CaY2InS (P4/mmm, No. 123) by DFT (PBEsol) → second-order elastic constant C33 132.6 GPa, second-order elastic constant C44 23.00 GPa, polycrystalline Poisson's ratio ν (Hill average) 0.240, longitudinal wave speed c_L in a polycrystal 4.977 km s⁻¹, shear sound speed (polycrystalline) 2.911 km s⁻¹, Debye temperature Θ_D from the average sound velocity 319.6 K
HfSi4C5 (P3m1) by GFN1-xTB (tight binding) → calculated lowest direct bandgap 1.376 eV
Cu2TeCl6 (R-3, No. 148) by r2SCAN+rVV10 shifted to the HSE06 gap → RI (long-wavelength limit) 2.36, optical dielectric constant 5.57, optical constant n at 589 nm 2.65, birefringence in the long-wavelength limit 0.257, birefringence at 589 nm 0.399, Abbe value 4.2
Na5P3O10·6H2O (P-1) by r2SCAN+rVV10 → 11 component of the elastic stiffness tensor in Voigt notation 61.3 GPa, 12 component of the elastic stiffness tensor in Voigt notation 23.9 GPa, 13 component of the elastic stiffness tensor in Voigt notation 36.8 GPa, 22 component of the elastic stiffness tensor in Voigt notation 56.8 GPa, 23 component of the elastic stiffness tensor in Voigt notation 24.3 GPa, 33 component of the elastic stiffness tensor in Voigt notation 63.5 GPa
TiCo4Ga5 (P4/mmm, No. 123) by r2SCAN meta-GGA → calculated energy gap 0.00 eV
Cu2BeGeS4(001) (I-42m, No. 121), outermost layer half a layer of Cu, subsurface 2 S, from the bulk band edges by HSE06 hybrid DFT → surface electron affinity χ 3.49 eV
amorphous Al54Ti46 oxide by r2SCAN+rVV10 (remark: a learned potential made the glass) → mass density (ρ) 3.55 g/cm3
AgSn (P63/mmc, No. 194) by r2SCAN meta-GGA → average atomic basin volume of silver from Bader analysis 20.7 Å³, average atomic basin volume of tin from Bader analysis 25.5 Å³
HfFe5 (F-43m, No. 216), +3.6% [110] uniaxial strain, lateral dimensions fixed by DFT-LDA → magnetization M 1.76 μ_B/atom
Co2NbGa (Fm-3m), (111) surface, ending in half a plane of Ga over Co by r2SCAN meta-GGA → surface energy γ 2.74 J/m^2
HfMnB4 (Cmmm, No. 65) by r2SCAN meta-GGA → magnetization M 0.00 μ_B/atom
LaPt2Ga (P63/mmc, No. 194) by r2SCAN meta-GGA → colour parameter L* 72, CIELAB a* (+ red, − green) 5, b* value 0.00, C* (CIELAB color) 5
lutetium tungstate (C2/c, No. 15) by r2SCAN meta-GGA → effective hole mass along the crystallographic c axis 3.5 m_0, hole effective mass along b 4.9 m_0, hole effective mass along a* 10 m_0
La2MnO2Se2 (P-4m2, No. 115) by r2SCAN meta-GGA → max. atomic-sphere spin moment m_s 4.21 Bohr magnetons
amorphous Ta2O5, interstitial nitrogen atom, site average by HSE06 hybrid DFT (remark: this method failed its lab check; a learned potential made the glass) → charge-state transition level (+/3-) referenced to the VBM 2.83 eV, charge-state transition level (+/3-) under the CBM 2.05 eV
Lu6WO12 (R-3, No. 148), electron carriers by HSE06+SOC (remark: The electrons are so heavy that they may hop rather than move in bands, which the calculation assumes) → Seebeck coefficient S at T = 600 K and doping concentration 1e+18 cm⁻³ -768 μV K⁻¹, Seebeck coefficient S at T = 600 K and doping concentration 1e+19 cm⁻³ -570 μV K⁻¹, Seebeck coefficient S at T = 600 K and doping concentration 1e+20 cm⁻³ -371 μV K⁻¹, Seebeck coefficient S at T = 600 K and doping concentration 1e+21 cm⁻³ -166 μV K⁻¹
Cs6SI2Cl2 (C2/m, No. 12) by r2SCAN+rVV10 → energy above the ground-state hull 81 meV atom⁻¹, atomization energy per atom 2.98 eV atom⁻¹, calculated density 3.30 g/cm3, formation energy per atom including spin-orbit coupling -1.770 eV atom⁻¹
Sr6Ca7 (R-3m, No. 166) by r2SCAN meta-GGA → (ρλ)_max (worst transport axis) 96.0 ×10⁻¹⁶ Ω m², spin polarization P of the electric current 16 %
rock-salt TiN (Fm-3m), -2.4% biaxial strain in the (111) plane by DFT-LDA → resistivity–mean free path product in the basal plane 5.677 10⁻¹⁶ Ω m², ρ_0 × λ (∥ c) 6.060 10⁻¹⁶ Ω m², elastic strain energy 21.70 meV atom⁻¹, average in-plane normal stress (+ tensile, − compressive) -16.06 GPa
ZrMoS3Te (P3m1) by vdW-DF2 → mean atomic volume 25.0 Å³ per atom
indium monoarsenide (P-6m2, No. 187) by r2SCAN meta-GGA → formation energy 0.33 eV atom⁻¹; vs lab value: InAs (ZnS type, F-43m): formation enthalpy = -57.7 kJ/mol (298 K)
LaIr2B2C (I4/mmm, No. 139) by r2SCAN meta-GGA → rms thermal displacement of La atoms parallel to c at 298 K 0.075 angstrom, u_rms of La perpendicular to c at 298 K 0.070 angstrom, rms thermal displacement of Ir atoms parallel to c at 298 K 0.059 angstrom, u_rms of Ir perpendicular to c at 298 K 0.056 angstrom, rms thermal displacement of B atoms parallel to c at 298 K 0.068 angstrom, u_rms of B perpendicular to c at 298 K 0.078 angstrom
trizinc divanadate (R-3m, No. 166) by r2SCAN meta-GGA → formation energy -2.13 eV atom⁻¹
TmAgSi (P-62m, No. 189) by r2SCAN meta-GGA → formation energy -0.64 eV atom⁻¹